Simulation summary

Task: estimate the r²SCAN result for the (10-11) facet of Ag2 S2 Sr1 (P-3m1) (Ag termination above S, from the bulk band edges).
Answer: surface ionization potential 4.70 eV

Task: estimate the r2SCAN+rVV10 result for the (10-11) facet of antarcticite (CaCl2·6H2O) (H termination above HO2, from the bulk band edges).
Answer: surface ionization potential 7.47 eV

Q: What does r²SCAN give for the (100) facet of Cu1 F1 Sr1 Te1 (P4/nmm) (Cu1 F1 Sr1 Te1 termination above Cu1 F1 Sr1 Te1, from the bulk band edges)?
A: The surface ionization potential is 3.46 eV.

Task: estimate the r2SCAN+rVV10 result for the (110) facet of Ga4 Sb2 Se1 Sn1 (I-42m) (half a layer of Ga2Sb2 termination above Ga2SnSe, from the bulk band edges).
Answer: surface ionization potential 4.89 eV

Task: estimate the PBEsol+U result for the (010) facet of ordered Zr0.5Ti0.5O2 (P2/c) (15.4 Å film).
Answer: surface ionization potential 7.81 eV

Task: estimate the r2SCAN+rVV10 result for the (0001) surface of BaGeTeO6 (P-6c2).
Answer: surface ionization potential 4.19 eV

Task: estimate the rVV10 result for a 2D form of ordered Hf0.75Zr0.25S0.5Se1.5 (Pm) (2 layers).
Answer: surface ionization potential 5.81 eV

Q: What does HSE06 give for the (010) facet of ordered Cd0.5Zn0.5S (Cm) (CdZnS2 termination above CdZnS2, from the bulk band edges)?
A: The surface ionization potential is 6.63 eV.

Q: What does HSE06 give for the (201) facet of BaTe3 (barium tritelluride) (P-42_1m) (half a layer of Ba termination above 3 Te, from the bulk band edges)?
A: The surface ionization potential is 4.88 eV.

Q: What does HSE06 give for the (10-11) facet of hexagonal diamond silicon (10.3 Å film, hydrogen-capped)?
A: The surface ionization potential is 4.99 eV.

Task: estimate the r²SCAN result for the (112) facet of kesterite Ag2ZnGeS4 (S termination above Ag2ZnGe, from the bulk band edges).
Answer: surface ionization potential 7.02 eV

Task: estimate the r²SCAN result for the (001) surface of KMgSb (P4/nmm).
Answer: surface ionization potential 2.36 eV

Task: estimate the r2SCAN+rVV10 result for the (010) facet of I5 Na4 Tl1 (Immm) (13.2 Å film).
Answer: surface ionization potential 5.74 eV

Task: estimate the HSE06 result for the (100) facet of triclinic CaSi2O5 (O termination above Si, O and O, from the bulk band edges).
Answer: surface ionization potential 8.12 eV

Task: estimate the HSE06 result for the (001) facet of Bi1 Cl6 Tl3 (P4_2/m) (2 Cl termination above Tl3BiCl2, from the bulk band edges).
Answer: surface ionization potential 7.30 eV

Task: estimate the r²SCAN result for the (001) facet of Hf3 O8 Sn1 (P2) (2 O termination above 2 Hf, from the bulk band edges).
Answer: surface ionization potential 7.52 eV

Q: What does r²SCAN give for the (010) surface of BaZr2O5 (Cmcm)?
A: The surface ionization potential is 6.07 eV.

Task: estimate the r²SCAN result for the (110) facet of Ga2 Mg1 N4 Si1 (Pmn2_1).
Answer: surface ionization potential 5.16 eV

Q: What does r2SCAN+U+rVV10 give for the (011) facet of Cu1 Mg1 O7 P2 (P-1)?
A: The surface ionization potential is 7.41 eV.

Task: estimate the HSE06 result for the (110) facet of ordered In0.75Ga0.25Sb (P-43m) (InGaSb2 termination above Sb, from the bulk band edges).
Answer: surface ionization potential 4.85 eV

Task: estimate the HSE06 result for the (001) facet of B (boron) (Pnnm) (B termination above B and 3 B, from the bulk band edges).
Answer: surface ionization potential 5.17 eV

Task: estimate the HSE06 result for the (100) facet of B2 Mg1 O5 Sr1 (P2_1/c) (O termination above O and MgB, from the bulk band edges).
Answer: surface ionization potential 7.32 eV

Q: What does HSE06 give for the (001) facet of B1 H2 Mn2 Na1 O11 Si3 (P-1) (H (out of NaH) termination above O, B, O, HO, O, O, Na (out of NaH), Si, Si and O, from the bulk band edges)?
A: The surface ionization potential is 7.18 eV.

Q: What does r²SCAN give for the (01-12) facet of F6 Ga1 Ru1 (R-3) (F termination above 2 F, from the bulk band edges)?
A: The surface ionization potential is 7.40 eV.

Q: What does HSE06 give for the (111) facet of half-Heusler ZrPtSn (Sn termination above Pt, from the bulk band edges)?
A: The surface ionization potential is 4.68 eV.

Task: estimate the r²SCAN result for the (10-1) facet of Gd2Si2O7 (gadolinium pyrosilicate) (P2_1/c) (O termination above O, O and O, from the bulk band edges).
Answer: surface ionization potential 7.67 eV

Task: estimate the HSE06 result for the (110) facet of Ag3 O4 Sb1 (P4_122) (AgO termination above SbO2, from the bulk band edges).
Answer: surface ionization potential 6.22 eV

Task: estimate the r2SCAN+rVV10 result for the (001) facet of C16H36Ag2N4O5 (C2) (H termination above H, CH, CH (out of CH2) and H, from the bulk band edges).
Answer: surface ionization potential 4.55 eV

Q: What does r2SCAN+rVV10 give for the (112) facet of Bi1 Ca1 F1 S2 (P4/nmm) (S (out of CaS) termination above Bi, half a layer of F, S, Ca (out of CaS) and CaS, from the bulk band edges)?
A: The surface ionization potential is 5.00 eV.

Task: estimate the r2SCAN+rVV10 result for the (010) facet of Ga1 In1 Se3 (Cm).
Answer: surface ionization potential 5.93 eV

Task: estimate the HSE06 result for the (102) facet of ordered Hg0.25Cd0.75Te (I-42m) (HgCd3Te4 termination above HgCd3Te4, from the bulk band edges).
Answer: surface ionization potential 5.61 eV

Q: What does HSE06 give for the (100) facet of O8 Pd1 S2 (C2/m) (O termination above S, O and 2 O, from the bulk band edges)?
A: The surface ionization potential is 10.40 eV.